DFT results

formula; space group; theory; wavelength (dip in reflectance) [nm]; reflectance (dip in reflectance) [%]
Ca3Pt4Ga4 intermetallic; #217; DFT-r2SCAN; 470; 35
CsCl-type tin telluride; -; r2SCAN+rVV10; 660; 42
LaMg11Zn intermetallic; #12; DFT-r2SCAN; 510; 74
La3P2; P-3m1; r2SCAN+rVV10; 640; 19